DFT results

Within rVV10, Pt2O2SeS in Pm is found to have a unit cell volume (Z = 1) of 92.05 Å³ and a volume per atom of 15.34 Å³.
CsUO3F in P21/m was studied in r²SCAN, where its unit cell volume (12 atoms) equals 229.2 Å³.
ThZrNbSb in P21/m was studied in r²SCAN, where its unit cell volume (8 atoms) equals 200.3 Å³.
Within rVV10, InAlS3 in C2/m is found to have a unit cell volume (20 atoms) of 474.7 Å³.
Within PET-OMat-S (machine-learned potential), YRuPd in Imma is found to have a unit cell volume of 220.8 Å³ and a number of atoms in the cell of 12.
PRbSe₆ in Pca2₁, orthorhombic was studied in vdW-DF2, where its unit cell volume equals 1043 Å³ and its number of formula units Z equals 4.
Within r²SCAN, V in P6/mmm, hexagonal is found to have a unit cell volume (3 atoms) of 40.30 Å³.
Within PBE+U, Gd2IrRh4B4 in Fmmm is found to have a unit cell volume (Z = 4) of 610.7 Å³.
Within PBE+U, Gd2IrCo2Ge5 in Ima2 is found to have a unit cell volume (40 atoms) of 693.6 Å³ and a volume per atom of 17.34 Å³.
GaO₃Si in P3̄1m, trigonal was studied in r²SCAN, where its unit cell volume (10 atoms) equals 114.2 Å³.
Within r²SCAN, AlBaCu₂S₄ in I4̄2m, tetragonal is found to have a unit cell volume of 335.9 Å³ and a number of formula units Z of 2.
Within r²SCAN, CsF₁₂KRb₂Zr₂ in P3m1, trigonal is found to have a unit cell volume of 314.4 Å³ and a number of formula units Z of 1.
AlBMgO₅Zn in P2/m, monoclinic was studied in r²SCAN, where its unit cell volume (Z = 2) equals 163.1 Å³.
GaIn3O6 in R3 was studied in r²SCAN, where its unit cell volume (hexagonal axes, 30 atoms) equals 358.9 Å³.
NaS₂Tl in R3m, rhombohedral was studied in r²SCAN, where its unit cell volume (hexagonal axes) equals 271.2 Å³ and its number of formula units Z equals 3.
Within r2SCAN+U, Nb2V4O9 in P-1 is found to have a unit cell volume of 328.8 Å³, a number of atoms in the cell of 30 and a volume per atom of 10.96 Å³.